BiKO₆SrTe (P-1, #2), temperature: 300, bands: hse06, carriers: holes, doping: 19
functional: perturbation theory (r²SCAN)
ε∞ (AMSET input): 4.7

HfP₂S₆ (Fdd2, #43), mobile holes (h⁺)
functional: HSE06+SOC
Seebeck coefficient at 600 K and a carrier concentration of 1e+18 cm⁻³: 729 μV/K
Seebeck coefficient at 600 K and a carrier concentration of 1e+19 cm⁻³: 530 μV/K
Seebeck coefficient at 600 K and a carrier concentration of 1e+20 cm⁻³: 332 μV/K
Seebeck coefficient at 600 K and a carrier concentration of 1e+21 cm⁻³: 132 μV/K

S₇SeTa₃W (R3m, #160)
functional: r²SCAN+rVV10
K0: 55 GPa

rhombohedral Al₄C₃, -4.5% uniaxial strain along [1-100], other dimensions held
functional: TASK
calculated smallest valence-to-conduction band gap at the same k-point: 2.609 eV

C4H5NO3 (P212121)
functional: r²SCAN+rVV10
electron effective mass along the c axis: 12 m0

Cu₂GeSe₄Zn (I-4, #82), mobile holes (h⁺)
functional: r²SCAN+SOC
remark: The undoped crystal's own electrons and holes change the coefficient by 10 μV/K or more up to 10¹⁹ per cm³ at 600 K and up to 10²⁰ at 900 K, and the second set's often at heavier doping and lower temperature too. Those values, of which some even have their sign reversed, hang on the gap, and on giving electrons and holes the same relaxation time. r2SCAN usually makes a gap too narrow. HSE06 gives these bands a gap of 0.99 eV
max. power factor/τ (Seebeck magnitude ≥ 100 μV/K, T = 300 K): 11 ×10¹⁰ W/(m K² s)

Pd₉ScTe₂ (P4/mmm, #123)
functional: r2SCAN
imaginary part of the interband dielectric function at 3 eV: 13
imaginary part of the interband dielectric function at 5 eV: 7.2

AsCu₆N (Fm-3m, #225)
functional: SOGGA11
remark: doubtful: the cell and its end members may not have kept one structure
ΔE_mix vs. Pm-3m Cu₃N and Pm-3m Cu₃As: 19.25 meV atom⁻¹